## magnesium copper aluminum selenide Mg2CuAlSe4 (space group I-42m, No. 121), (100) in-plane biaxial strain of +1.5%
HSE06 results
theoretical minimum direct band gap: 2.680 eV
ΔE vs. the undeformed cell: 2.019 meV atom⁻¹
⟨σ∥⟩ (tension positive): 0.883 GPa

## copper cadmium gallium sulfide CuCd2GaS4 (space group I-42m, No. 121), -1.5% [001] uniaxial strain, lateral dimensions fixed
HSE06 results
theoretical minimum direct band gap: 1.983 eV
harmonic average of the effective mass of holes over crystal directions: 0.781 m0
ΔE vs. the undeformed cell: 1.565 meV atom⁻¹
stress along the uniaxial loading direction (positive for tension): -1.374 GPa

## lithium bismuth niobium oxide LiBi4Nb3O14 (space group C2/c, No. 15)
rev-vdW-DF2 results
theoretical minimum direct band gap: 2.996 eV
observed: band gap 3.0 eV

## RbBrF2 (space group P63/mmc, No. 194)
HISS results
theoretical minimum direct band gap: 5.515 eV
harmonic average of the effective mass of holes over crystal directions: 2.785 m0
C11: 20.24 GPa
C12: 10.43 GPa
C13: 12.90 GPa
C33: 26.54 GPa

## AgHS (space group Aem2, No. 39), (100) in-plane biaxial strain of +0.75%
HSE06+D3 results
theoretical minimum direct band gap: 3.621 eV
ΔE vs. the undeformed cell: 0.104 meV atom⁻¹
⟨σ∥⟩ (tension positive): 0.140 GPa

## lead oxide Pb3O4 (space group Pbam, No. 55), (100) slab, film thickness 6.8 Å
r2SCAN results
theoretical minimum direct band gap: 2.210 eV

## C2H7N3S2 (space group P-1, No. 2)
DD-r2SCANH results
theoretical minimum direct band gap: 3.663 eV

## Rb2HfIBr5 (space group I4mm, No. 107), shear strain of +2.25% between the [110] and [001] directions
vdW-DF3-opt1 results
theoretical minimum direct band gap: 2.545 eV